formula  symmetry  functional  result
La2RuAlO6  I4/m  DFT (PBE)  conventional cell volume (20 atoms) 237.5 Å³
Zr2S  P-3m1, trigonal  r2SCAN meta-GGA  conventional cell volume 61.00 Å³; number of atoms in the cell 3
CoSb3 skutterudite  -  r²SCAN0  conventional cell volume 726.4 Å³; number of atoms in the cell 32
Cd3STe2  Imm2, orthorhombic  AM05  conventional cell volume 375.3 Å³; number of formula units Z 2; volume per atom 31.27 Å³